Crystal  Space group  Method  Result
RuNiSi4  P4/mmm  DFT (LDA)  unit-cell volume (6 atoms) 82.27 Å³
Sb2GaAl2As5  Cm  DFT-PBEsol  unit cell volume 499.0 Å³; number of formula units Z 2; volume per atom 24.95 Å³